Calculated properties

NbWSe4 [P-6m2] / r²SCAN+rVV10 / magnetic moment per atom: 0.00 Bohr magnetons per atom
Bi(0001) on CaMoO4(112) (scheelite structure) / r²SCAN+rVV10 with HSE06 band edges / Schottky barrier to the conduction band: 0.60 eV
BaAuGa₂Ge [I4mm] / DFT-r2SCAN / lightness (L*): 80 / color coordinate a*: 1 / b* coordinate in CIELAB colour space: 3 / C* (CIELAB color): 3
FeCo₆ [R3̄] / DFT-r2SCAN / saturation magnetic polarisation Js: 2.16 T / spin polarisation at the Fermi level: -69 %
K₂LiAlH₆ [R3̄m] / DFT-r2SCAN / formation energy: -0.37 eV per atom
lanthanum tungsten nitride [Pm] / AM05 / density of states N(E) averaged over approximately EF ± 0.2 eV: 0.038 states/eV per atom
SmIr₃B₂ [P6/mmm] / DFT-r2SCAN / free-carrier plasma frequency: 4.22 eV / vF,rms: 5.74 ×10⁵ m/s / figure of merit ρ0λ: 17.0 ×10⁻¹⁶ Ω m² / minimum plasma frequency: 3.39 eV / maximum plasma frequency: 5.52 eV / best-axis ρλ: 10.3 ×10⁻¹⁶ Ω m²
elemental boron [Pnnm] / DFT-r2SCAN / B–B nearest-neighbor distance: 1.66 Å
LaNiIn3 [I4mm] / DFT-r2SCAN / La 5d contribution to N(EF) in states per eV per La atom: 0.77 / La 4f contribution to N(EF) in states per eV per La atom: 0.097 / Ni 3d contribution to N(EF) in states per eV per Ni atom: 0.49 / In 5s contribution to N(EF) in states per eV per In atom: 0.040 / In 5p contribution to N(EF) in states per eV per In atom: 0.29
wurtzite ZnO [P63mc], vacancy of Zn next to a vacancy of Zn / DFT-r2SCAN (remark: the host may rearrange around v_Zn–v_Zn(-1)) / metastable (-1/-2) charge transition level above the VBM: 0.48 eV
Cu2(CH4N2S)(CN)2 [P21] / DFT-r2SCAN / single-crystal elastic constant C46: -1.4 GPa
F4̄3m HfPdSn(100)/P4/nmm PbClF(001) interface / r²SCAN+rVV10 / interface separation energy: 0.63 J/m2 / minimum distance across the interface d_min: 2.45 Å / interface dipole Δ: -0.51 eV
Sc₂MgPd₄Zn [R3̄m] / DFT-r2SCAN / EFG asymmetry parameter η at the Zn site: 0.00 / unsigned quadrupole coupling constant (QCC) of Zn: 1.13 MHz / highest-frequency Zn NQR line: 0.340 MHz
MgMnGa2O6 [R3], at 600 K / r²SCAN+U / κL,a: 5.5 W m-1 K-1 / lattice thermal conductivity along the b axis: 5.5 W m-1 K-1 / lattice part of the thermal conductivity along c: 5.6 W m-1 K-1
InGa₂AlAs₄ [C2/m] / optB88-vdW / density of states N(E) averaged over approximately EF ± 0.2 eV: 0.391 states/eV per atom
ZrNi/N-terminated diamond(110) interface / DFT-r2SCAN / interface energy: 4.71 J/m2